Q: What does DFT-r2SCAN give for Na2B4O7 [I41cd]?
A: The heat of formation is -2.5 eV per atom.
When Na2B4O7 (phase not stated) is measured, the formation enthalpy is -3291.1 kJ/mol (298 K).

Q: What does DFT-r2SCAN give for rhombohedral PdAlO2 [R-3m, #166]?
A: The heat of formation is -2.2 eV per atom.

Q: What does DFT-PBEsol give for tetragonal CaLaIr4As4 [P4/mmm, #123]?
A: The heat of formation is -0.6 eV per atom.

Q: What does r²SCAN+U give for orthorhombic Ca2AlCrO5 [Ima2, #46]?
A: The heat of formation is -3.1 eV per atom.

Q: What does DFT-PBEsol give for orthorhombic IrNi3Ge2Si2 [Amm2, #38]?
A: The heat of formation is -0.4 eV per atom.

Q: What does BLYP give for In3BiO7 [Cmcm] (remark: doubtful: it includes the strain energy of another functional's geometry)?
A: The heat of formation is -1.2 eV per atom.

Task: estimate the r²SCAN+U result for triclinic MgCr2O2(PO4)2 [P1, #1].
Answer: heat of formation -2.4 eV per atom

Task: estimate the SevenNet-l3i5 (machine-learned potential) result for rhombohedral Gd2B [R-3m, #166].
Answer: heat of formation 0.1 eV per atom